First-principles data

Boltzmann equation in r2SCAN+U predicts that Y2Cu2O5 (space group Pnma) (remark: without scattering by spins) has a ratio of κ$_{ph}$ along the most conductive direction to that along the least conductive (300 K, Boltzmann equation, r²SCAN+U) of 1.03, a lattice thermal conductivity along the least conductive direction at 300 K (BTE, r2SCAN+U) of 6.42 W/(m·K) and a r2SCAN+U direction-averaged lattice thermal conductivity κ$_{L}$ at 300 K of 6.50 W/(m·K).